Simulation summary

At the r²SCAN+U level, Mg$_2$Mn$_3$O$_8$ [No. 12] (at T = 300 K) shows an a-axis lattice thermal conductivity of a single 100 nm grain of 7.5 W/m-K, a lattice thermal conductivity along the b axis within a single 100 nm grain of 12 W/m-K and a c-axis lattice thermal conductivity of a single 100 nm grain of 14 W/m-K.